Calculated properties

DFT (r2SCAN) predicts that Ba4AgAuO6 (Cmcm) has a mean on-site interatomic force constant (IFC) for Ag of 145 N/m, a mean on-site interatomic force constant (IFC) for Ba of 100 N/m, a mean on-site interatomic force constant (IFC) for Au of 440 N/m and a mean on-site interatomic force constant (IFC) for O of 122 N/m.